Calculated properties

crystal, space group, theory, cell volume V (hexagonal axes) [Å³], number of formula units Z
Li4CaCdSi2, "R-3m, no. 166", PBE+rVV10L, 408.1, 3